DFT results

We ran rev-vdW-DF2 on hexagonal Cu1 Ge1 Li2 (space group #194) and found that its volume of the unit cell (Z = 2) is 123.4 Å³ and its volume per atom is 15.42 Å³.